1. rhombohedral Hf3Te2Se in R32, no. 155: PET-OMat-S (machine-learned potential) single-crystal elastic constant C44 111.4 GPa, Hill-averaged Poisson ratio 0.246, longitudinal wave velocity of the polycrystalline aggregate 4.441 km/s, aggregate shear-wave velocity VS 2.578 km/s, Debye temperature from elastic constants 302.6 K
2. half-Heusler IrHfSb: hybrid DFT (HSE06) single-crystal elastic constant C44 90.11 GPa, Hill-averaged Poisson ratio 0.292, longitudinal wave velocity of the polycrystalline aggregate 4.671 km/s, aggregate shear-wave velocity VS 2.531 km/s, Debye temperature from elastic constants 307.1 K
3. InAl3P2Sb2 in R3m: PET-OMat-S (machine-learned potential) single-crystal elastic constant C44 27.14 GPa, Hill-averaged Poisson ratio 0.267, hardness (Vickers, empirical estimate) 4.670 GPa, longitudinal wave velocity of the polycrystalline aggregate 4.997 km/s, aggregate shear-wave velocity VS 2.818 km/s, Debye temperature from elastic constants 312.2 K
4. TiNb2C2 in R-3m: MACE-MPA-0 (machine-learned potential) single-crystal elastic constant C44 78.16 GPa, Hill-averaged Poisson ratio 0.319, longitudinal wave velocity of the polycrystalline aggregate 7.815 km/s, aggregate shear-wave velocity VS 4.029 km/s, Debye temperature from elastic constants 579.5 K